Calculated properties

Ni4RhPt (space group P4/mmm); r2SCAN meta-GGA; ε″ (interband, 3 eV) 11; ε″ (interband, 5 eV) 5.2